{"compound": "cubic CsGeBr3", "method": "r²SCAN+rVV10", "volume of the unit cell (Z = 1) [Å³]": 165.7}
{"compound": "Al2Ga4PAs5", "space_group": "Pmm2", "method": "hybrid DFT (HSE06)", "unit cell volume [Å³]": 270.1, "number of atoms in the cell": 12}
{"compound": "RuB4 (ruthenium boride)", "space_group": "Pnnm, orthorhombic", "method": "MACE-MPA-0 (machine-learned potential)", "volume of the unit cell [Å³]": 80.91, "number of formula units Z": 2, "volume per atom [Å³]": 8.091}
{"compound": "CrRh intermetallic", "space_group": "Pmma, orthorhombic", "method": "DFT (r2SCAN)", "unit cell volume (Z = 2) [Å³]": 53.96}
{"compound": "CsRb2Cr3Se6 (cesium rubidium chromium selenide)", "space_group": "Cm, monoclinic", "method": "DFT (LDA)", "volume of the conventional unit cell (Z = 2) [Å³]": 568.4}
{"compound": "Al2IrO6 (aluminum iridium oxide)", "space_group": "P-31m, trigonal", "method": "DFT (r2SCAN)", "unit cell volume [Å³]": 82.98, "number of atoms in the cell": 9, "volume per atom [Å³]": 9.220}
{"compound": "CaIn2SiGe", "space_group": "C2/m, monoclinic", "method": "PET-MAD-S 1.6 (machine-learned potential)", "unit-cell volume (20 atoms) [Å³]": 498.2}
{"compound": "Ga2BP3", "space_group": "Cmc21", "method": "PBEsol+D3", "cell volume V (Z = 4) [Å³]": 404.0}
{"compound": "PbGeO2", "space_group": "Cmc21, orthorhombic", "method": "DFT (PBEsol)", "conventional cell volume (Z = 4) [Å³]": 263.5}
{"compound": "Sc5Ag4Li intermetallic", "space_group": "P4/mmm, tetragonal", "method": "MACE-MPA-0 (machine-learned potential)", "volume of the unit cell (Z = 1) [Å³]": 205.0}
{"compound": "In2Ga2N3Sb", "space_group": "Amm2, orthorhombic", "method": "PET-OMAD-S (machine-learned potential)", "conventional cell volume [Å³]": 277.2, "number of atoms in the cell": 16}
{"compound": "Na2YAgBr6 (sodium yttrium silver bromide)", "space_group": "R3, rhombohedral", "method": "hybrid DFT (HSE06)", "unit cell volume (hexagonal axes) [Å³]": 975.4, "number of formula units Z": 3, "volume per atom [Å³]": 32.51}
{"compound": "Zn4In3HgAl4 intermetallic", "space_group": "I4mm, tetragonal", "method": "DFT (PBEsol)", "unit cell volume [Å³]": 446.9, "number of atoms in the cell": 24, "volume per atom [Å³]": 18.62}
{"compound": "SrAg4 intermetallic", "space_group": "I4/mmm, tetragonal", "method": "DFT (PBEsol)", "volume of the conventional unit cell [Å³]": 223.2, "number of atoms in the cell": 10, "volume per atom [Å³]": 22.32}
{"compound": "Na3Co2O5 (sodium cobalt oxide)", "space_group": "C2, monoclinic", "method": "r²SCAN+U", "cell volume V [Å³]": 392.8, "number of formula units Z": 4}
{"compound": "MnBe2Si (manganese beryllium silicide)", "space_group": "R3m, rhombohedral", "method": "DFT (r2SCAN)", "unit cell volume (hexagonal axes, 12 atoms) [Å³]": 129.1}
{"compound": "CsAgPbF6", "space_group": "P312", "method": "DFT (r2SCAN)", "unit cell volume [Å³]": 202.8, "number of formula units Z": 1}
{"compound": "CaThGe2 (calcium thorium germanide)", "space_group": "Cmcm, orthorhombic", "method": "DFT (r2SCAN)", "unit cell volume (Z = 4) [Å³]": 425.3, "volume per atom [Å³]": 26.58}
{"compound": "KFeP3O9", "space_group": "R3, rhombohedral", "method": "PBE+U", "cell volume V (hexagonal axes) [Å³]": 676.2, "number of atoms in the cell": 42, "volume per atom [Å³]": 16.10}
{"compound": "Sr2ScAlO6 (strontium scandium aluminum oxide)", "space_group": "Fm-3m, cubic", "method": "DFT (PBEsol)", "cell volume V (40 atoms) [Å³]": 484.3}
{"compound": "Sb3GaN2As2", "space_group": "Amm2", "method": "hybrid DFT (HSE06)", "volume of the unit cell (Z = 2) [Å³]": 316.0, "volume per atom [Å³]": 19.75}
{"compound": "SnGeSeTe", "space_group": "R3m, rhombohedral", "method": "DFT (LDA)", "volume of the unit cell (hexagonal axes, 12 atoms) [Å³]": 306.3, "volume per atom [Å³]": 25.52}
{"compound": "Zr4SiN5", "space_group": "R-3m, rhombohedral", "method": "CHGNet 0.3.0 (machine-learned potential)", "cell volume (hexagonal axes) [Å³]": 342.8, "number of atoms in the cell": 30, "volume per atom [Å³]": 11.43}
{"compound": "In2AlAs2Bi", "space_group": "Imm2", "method": "BEEF-vdW", "cell volume V [Å³]": 375.3, "number of atoms in the cell": 12}